melt-quenched amorphous HfO₂-GeO₂ (molar ratio 92:8) by r2SCAN+rVV10 (remark: a learned potential made the glass; this method failed its lab check; its conductivities tend to be low) -> κAF at 100 K 0.405 W/m·K, κAF at 150 K 0.558 W/m·K, κAF at 200 K 0.677 W/m·K, κAF at 250 K 0.764 W/m·K, κAF at 400 K 0.908 W/m·K, κAF at 500 K 0.953 W/m·K
melt-quenched amorphous HfO₂–TiO₂–Y₂O₃ (62.8 mol% HfO₂, 30.9 mol% TiO₂, 6.4 mol% Y₂O₃) by r2SCAN+rVV10 (remark: a learned potential made the glass; this method failed its lab check; its conductivities tend to be low) -> κAF at 600 K 1.04 W/m·K